r2SCAN+U predicts that monoclinic rubidium gallium plutonium oxide Rb₂GaPu₃O₁₂ (space group C2/m, No. 12) has a nearest neighbours (Pu–O) of 1.88 Å, a nearest neighbours (Ga–O) of 1.91 Å and a nearest neighbours (Rb–O) of 3.20 Å.